First-principles data

GFN1-xTB (tight binding) predicts that tetragonal ordered Sn₀.₅Ge₀.₂₅Si₀.₂₅ in P-4m2, tetragonal has a single-crystal elastic constant C44 of 19.20 GPa, a Poisson's ratio (Voigt–Reuss–Hill average) of 0.389, a Vickers hardness H_V from an empirical formula of 2.391 GPa, a longitudinal sound velocity v_l (polycrystalline) of 4.156 km/s, a polycrystalline shear wave velocity of 1.775 km/s and a Debye temperature Θ_D from the average sound velocity of 196.8 K.
DFT (PBE) predicts that hexagonal ScHfTi in P-6m2, hexagonal has a ρ_calc of 7.18 g/cc, a formation energy with respect to competing phases of 87 meV per atom, an E_coh of 5.19 eV atom⁻¹ and a density of states at the Fermi energy of 1.18 per eV per atom.
DFT (PBEsol) predicts that rhombohedral Ni₃CdSnS₂ in R-3m, rhombohedral has a heat of formation of -0.45 eV atom⁻¹.
r2SCAN meta-GGA predicts that orthorhombic TiCr₂H₆ in Immm, orthorhombic has a bulk modulus K of 94 GPa.